First-principles data

Cu3FeRh4O9 (space group No. 187), start: r²SCAN+U / G0W0 from r2SCAN+U / G0W0 band gap starting from r2SCAN+U 1.35 eV / G0W0/r2SCAN+U lowest spin-allowed direct bandgap 1.36 eV / energy separation between spin-up and spin-down conduction band minima from single-shot GW on r2SCAN+U 0.00 eV / VBM spin splitting from G0W0 with an r2SCAN+U starting point 0.00 eV